{"formula": "CoZrBr6", "sg": "C2/c", "case": "at 300 K", "xc": "r2SCAN+U+rVV10", "median free path (heat carriers) [nm]": 16, "median speed (heat carriers) [km/s]": 1.5, "median lifetime (heat carriers) [ps]": 9.4}